Simulation summary

V(BF4)2 in C2/m
functional: r2SCAN+U+rVV10
remark: without LO-TO splitting
highest Γ-point phonon frequency: 1225 1/cm

CuHg₂GaTe₄ in No. 8
functional: r2SCAN
remark: without LO-TO splitting
highest Γ-point phonon frequency: 197 1/cm

Al₅As₄Sb in No. 44
functional: PBEsol
remark: without LO-TO splitting
highest Γ-point phonon frequency: 360 1/cm

RbNa₂H₃ in No. 71, +1.5% axial strain along [001] at fixed cross-section
functional: PET-MAD-S 1.6 (machine-learned potential)
remark: without LO-TO splitting
highest Γ-point phonon frequency: 874 1/cm

Li₂ClBr in No. 115, P = 2 GPa
functional: r2SCAN
remark: without LO-TO splitting
highest Γ-point phonon frequency: 413 1/cm

InBr in Cmcm, -4.5% biaxial strain in the (010) plane
functional: PET-OMAD-S+D3(BJ) (machine-learned potential)
remark: without LO-TO splitting
highest Γ-point phonon frequency: 104 1/cm

SrAg2Te2 in I4/mmm
functional: PBEsol
remark: without LO-TO splitting
highest Γ-point phonon frequency: 133 1/cm

CoBi₂O₆ in No. 162
functional: SevenNet-l3i5 (machine-learned potential)
remark: without LO-TO splitting
highest Γ-point phonon frequency: 490 1/cm

TaTi₂SiC₄ in No. 156
functional: PBEsol
remark: without LO-TO splitting
highest Γ-point phonon frequency: 755 1/cm

SnIn₂GeN₄ in No. 121
functional: r2SCAN
remark: without LO-TO splitting
highest Γ-point phonon frequency: 669 1/cm

CsKH₂I₄ in No. 97, P = 1.5 GPa
functional: PBEsol
remark: without LO-TO splitting
highest Γ-point phonon frequency: 963 1/cm

La₂AgCu in No. 38
functional: HSE06
remark: without LO-TO splitting
highest Γ-point phonon frequency: 129 1/cm

Nb₃Mo₅ in No. 5
functional: PBEsol
remark: without LO-TO splitting
highest Γ-point phonon frequency: 263 1/cm

Ag₂MgMnO₄ in No. 10
functional: r2SCAN+U
remark: without LO-TO splitting
highest Γ-point phonon frequency: 647 1/cm

LiCrCl₄ in No. 74
functional: r2SCAN+U
remark: without LO-TO splitting
highest Γ-point phonon frequency: 386 1/cm

Y3SiC in Pm-3m
functional: MACE-MPA-0 (machine-learned potential)
remark: without LO-TO splitting
highest Γ-point phonon frequency: 338 1/cm